Q: What does DFT (PBEsol) give for γ'-MoC (P63/mmc)?
A: The cell volume is 81.95 Å³, the number of atoms in the cell is 8 and the volume per atom is 10.24 Å³.